DFT results

formula & symmetry & case & method & result \\
\hline
monoclinic TlAgRb$_{2}$I$_{4}$ & P2/m, No. 10 & - & DFT (PBEsol) & wavenumber of the lowest-lying optical phonon at the Brillouin zone centre (negative if imaginary) -37.60 cm^-1; direction-averaged optical dielectric constant 4.274; long-wavelength index of refraction (isotropic average) 2.067 \\
rhombohedral Ga$_{5}$N$_{2}$As$_{2}$Sb & R3m, No. 160 & - & PET-OMAD-S (machine-learned potential) & wavenumber of the lowest-lying optical phonon at the Brillouin zone centre (negative if imaginary) 35.65 cm^-1 \\
TlPbTeBr & R3m & - & PET-OMAD-S (machine-learned potential) & wavenumber of the lowest-lying optical phonon at the Brillouin zone centre (negative if imaginary) 42.68 cm^-1 \\
orthorhombic Zn$_{4}$BeSeTe$_{4}$ & Imm2, No. 44 & - & DFT (PBEsol) & wavenumber of the lowest-lying optical phonon at the Brillouin zone centre (negative if imaginary) 45.39 cm^-1; direction-averaged optical dielectric constant 8.504; long-wavelength index of refraction (isotropic average) 2.916 \\
monoclinic ordered Ge$_{0.25}$Si$_{0.75}$ & P2/m, No. 10 & -1.5% biaxial strain parallel to (010), zero out-of-plane strain & DFT (PBEsol) & wavenumber of the lowest-lying optical phonon at the Brillouin zone centre (negative if imaginary) 65.01 cm^-1 \\
tetragonal BiZn$_{2}$Sr$_{2}$SbF$_{2}$ & P4mm, No. 99 & - & HSE06 hybrid DFT & wavenumber of the lowest-lying optical phonon at the Brillouin zone centre (negative if imaginary) 41.10 cm^-1 \\
Ba2Cu3AgO4 & C2/m & +1% uniaxial strain along [010] & DFT (PBEsol) & wavenumber of the lowest-lying optical phonon at the Brillouin zone centre (negative if imaginary) 28.32 cm^-1; direction-averaged optical dielectric constant 6.242; long-wavelength index of refraction (isotropic average) 2.498 \\
RhGe2 & Fm-3m & - & WC & wavenumber of the lowest-lying optical phonon at the Brillouin zone centre (negative if imaginary) 166.4 cm^-1 \\